Calculations on C<sub>18</sub>H<sub>16</sub>CoN<sub>6</sub>O<sub>2</sub>S<sub>2</sub> (space group P-1) with r2SCAN+rVV10 yield a unit cell volume (45 atoms) of 459.5 Å³ and a volume per atom of 10.21 Å³.
With r2SCAN, we obtain for MoPoO<sub>8</sub>S (space group P3m1) a cell volume of 150.8 Å³ and a number of formula units Z of 1.
Calculations on GeSi<sub>9</sub>C<sub>2</sub> (space group P3m1) with PBE yield a unit-cell volume of 211.3 Å³, a number of atoms in the cell of 12 and a volume per atom of 17.60 Å³.
Calculations on YMg4In (space group F-43m) with LDA yield a conventional cell volume (24 atoms) of 558.5 Å³.
With PBEsol+D3(BJ), we obtain for orthorhombic InS (space group Pnnm) (remark: doubtful: it relaxed to a cell whose proportions differ from the given one's by over 8%) a volume of the conventional unit cell (Z = 4) of 173.5 Å³.
With PBE, we obtain for CuTa (space group R-3m) a conventional cell volume (hexagonal axes) of 93.72 Å³ and a number of atoms in the cell of 6.
With PET-OMAD-S (machine-learned potential), we obtain for Zn<sub>2</sub>CaBaGe<sub>2</sub> (space group P-3m1) a conventional cell volume of 141.2 Å³ and a number of formula units Z of 1.
Calculations on BiZnLuO (space group P4/nmm) with HSE06 yield a conventional cell volume (8 atoms) of 158.8 Å³.
With rVV10, we obtain for C5H8O3 (space group C2/c) a cell volume (Z = 4) of 531.8 Å³.
Calculations on cinnabar HgTe (space group P3121) with PBE (remark: doubtful) yield a cell volume of 202.4 Å³ and a number of atoms in the cell of 6.
Calculations on AuSbMo<sub>2</sub>O<sub>8</sub> (space group P2) with LDA yield a cell volume V (Z = 1) of 150.0 Å³ and a volume per atom of 12.50 Å³.
With r2SCAN+rVV10, we obtain for Pb<sub>2</sub>PF<sub>9</sub> (space group P321) a unit cell volume of 184.0 Å³ and a number of atoms in the cell of 12.
With SevenNet-l3i5 (machine-learned potential), we obtain for Al<sub>8</sub>Pt<sub>2</sub>Rh<sub>3</sub>Co (space group Cm) a volume of the conventional unit cell of 412.2 Å³ and a number of formula units Z of 2.
With SevenNet-0 (machine-learned potential), we obtain for NiIrGe (space group P4/nmm) (remark: doubtful: it relaxed to a cell whose proportions differ from the given one's by over 8%) a cell volume of 83.87 Å³ and a number of atoms in the cell of 6.
With PBEsol, we obtain for Al<sub>6</sub>AgSr (space group P4/mmm) a volume of the conventional unit cell (8 atoms) of 163.2 Å³.
Calculations on trigonal LiAgSiF6 (space group No. 163) with r2SCAN yield a unit cell volume (Z = 2) of 221.4 Å³.
Calculations on Sn<sub>2</sub>CdPb<sub>5</sub>Se<sub>8</sub> (space group Cm) with PET-OMat-S (machine-learned potential) yield a volume of the unit cell of 918.8 Å³ and a number of atoms in the cell of 32.
Calculations on AuYSrSe<sub>2</sub>S (space group Pm) with PBEsol yield a unit cell volume (12 atoms) of 293.3 Å³.
With r2SCAN, we obtain for LuLaO<sub>3</sub> (space group P-6m2) a cell volume of 100.4 Å³ and a number of atoms in the cell of 5.
Calculations on NaFrTe (space group P4/nmm) with r2SCAN yield a conventional cell volume (6 atoms) of 250.8 Å³ and a volume per atom of 41.80 Å³.
With r2SCAN, we obtain for Al<sub>16</sub>Co<sub>3</sub>La<sub>4</sub> (space group P4/mmm) a cell volume V (23 atoms) of 435.4 Å³.
Calculations on VCu<sub>3</sub>O<sub>4</sub> (space group I-42m) with PBE yield a conventional cell volume (Z = 2) of 190.8 Å³.
With LDA, we obtain for Zr<sub>2</sub>CN (space group P-6m2) a cell volume of 97.06 Å³ and a number of formula units Z of 2.
With HSE06, we obtain for Al<sub>2</sub>AuZr (space group P4/mmm) a volume of the conventional unit cell (4 atoms) of 69.60 Å³.
With r2SCAN, we obtain for KCu7CdO2(SeO3)2Cl9 (space group C2/m) a cell volume V (112 atoms) of 2082 Å³.
With LDA, we obtain for Al<sub>3</sub>NiCo<sub>2</sub> (space group P4/mmm) a volume of the conventional unit cell of 66.75 Å³ and a number of formula units Z of 1.
Calculations on ZnI<sub>2</sub> (space group Ibam) with HSE06+D3 yield a unit cell volume (12 atoms) of 430.0 Å³.
With r2SCAN+rVV10, we obtain for GaInS<sub>2</sub> (space group Pnma) a unit cell volume of 373.6 Å³ and a number of formula units Z of 4.
Calculations on Nb<sub>4</sub>CN<sub>3</sub> (space group Cmmm) with r2SCAN yield a cell volume V (16 atoms) of 178.9 Å³.
With PET-MAD-S 1.6 (machine-learned potential), we obtain for MgNa<sub>4</sub>Te<sub>2</sub>Br<sub>2</sub> (space group I4/mmm) a unit cell volume of 488.5 Å³, a number of atoms in the cell of 18 and a volume per atom of 27.14 Å³.
With PET-MAD-S 1.6 (machine-learned potential), we obtain for Ti<sub>3</sub>HfSi<sub>2</sub>Ge<sub>2</sub> (space group Pm) a volume of the conventional unit cell (8 atoms) of 127.7 Å³.
Calculations on WNa<sub>4</sub>Se<sub>4</sub>S (space group P2<sub>1</sub>/c) with r2SCAN yield a unit cell volume of 1088 Å³ and a number of formula units Z of 4.